* lutetium orthoniobate in P2/c, Ti at the Nb position: r2SCAN with HSE06 band edges unpaired electron number in the q = +1 state 0.00, unpaired electron number in the q = 0 state 1, unpaired electron number in the q = -1 state 0.00
* In3Ga5Al2As2Sb8 in Pm: PBEsol ΔEf -0.12 eV atom⁻¹
* strontium diazide in Fddd, hole-type charge carriers: r2SCAN with spin–orbit coupling (remark: The holes are so heavy that they may hop rather than move in bands, which the calculation assumes) thermoelectric power at 600 K and a carrier density of 1e+18 cm⁻³ 842 uV/K, thermoelectric power at 600 K and a carrier density of 1e+19 cm⁻³ 643 uV/K, thermoelectric power at 600 K and a carrier density of 1e+20 cm⁻³ 445 uV/K, thermoelectric power at 600 K and a carrier density of 1e+21 cm⁻³ 247 uV/K
* NaLaCoWO6 in P2_1: HSE06 maximum absolute site-projected moment within Co spheres 2.62 μB
* HfMoO4 in C2/m, at T = 300 K: r2SCAN+U median mean free path of heat carriers 50 nm, median heat-carrier speed 3.4 km/s, median phonon lifetime (heat-carrying modes) 13 ps
* gamma-MgH2 in Pbcn: r2SCAN stiffness coefficient c11 85.8 GPa, stiffness coefficient c12 33.7 GPa, stiffness coefficient c13 34.5 GPa, stiffness coefficient c22 92.4 GPa, stiffness coefficient c23 18.6 GPa, stiffness coefficient c33 107 GPa
* TlCrO3 in Pnma: r2SCAN+U absolute local spin moment on Cr including SOC 2.41 μB
* Nb6RhIr in Pm-3: r2SCAN EFG tensor eigenvalue Vzz for Nb 9.18 ×10²¹ V/m², asymmetry parameter η of the Nb EFG tensor 0.16, absolute value of the nuclear quadrupole coupling constant of niobium 71.0 MHz, position of the highest-frequency peak in the niobium NQR spectrum 11.8 MHz, EFG tensor eigenvalue Vzz for Rh 0.00 ×10²¹ V/m², EFG tensor eigenvalue Vzz for Ir 0.00 ×10²¹ V/m²
* Ir2AlIn in P-3m1: MACE-MPA-0 (machine-learned potential) (remark: without LO-TO splitting) highest Γ-point phonon frequency 365 cm-1
* Mg2BiS in R-3m: r2SCAN ε2^inter(3 eV) 3.3, ε2^inter(5 eV) 9.6
* gadolinium tungstate in C2/c: r2SCAN highest phonon frequency ω_max 973 cm-1, highest LO phonon frequency at Γ 973 cm-1, first moment of the normalized phonon density of states 378 cm-1, Debye temperature from the mean phonon frequency 725 K, largest gap in the phonon spectrum 112 cm-1, zero-point vibrational energy 70.3 meV per atom
* film of MoB2(10-11) on rhombohedral GeTe(11-20): r2SCAN+rVV10 with HSE06 band edges (remark: this method failed a lab check: a barrier's change between two metals on one substrate) n-SBH 0.47 eV
* K3InW2O9 in P-3m1: r2SCAN shifted to the HSE06 gap ordinary index no at 589 nm (E ⊥ c) 2.22, RI at 589 nm (along c) 2.18
* TaRu2 in Pnma: r2SCAN EFG tensor eigenvalue Vzz for Ta -6.12 ×10²¹ V/m², asymmetry parameter η of the Ta EFG tensor 0.92, absolute value of the nuclear quadrupole coupling constant of tantalum 469 MHz, position of the highest-frequency peak in the tantalum NQR spectrum 91.3 MHz
* Sc5Co2In4 in Pbam: r2SCAN stiffness coefficient c44 57.0 GPa, stiffness coefficient c55 66.4 GPa, stiffness coefficient c66 50.1 GPa
* BAsO3 in R3c: r2SCAN, of the electrons alone, at long wavelengths refractive index anisotropy (Δn) 0.220, optical refractive index 1.729